Calculations on orthorhombic CdInNO (space group No. 26) with HISS+SOC yield a cell volume V of 125.2 Å³, a number of atoms in the cell of 8 and a volume per atom of 15.65 Å³. With DFT-r2SCAN, we obtain for CsCd2PCl2 (space group P-4m2) a cell volume V (6 atoms) of 182.2 Å³ and a volume per atom of 30.36 Å³.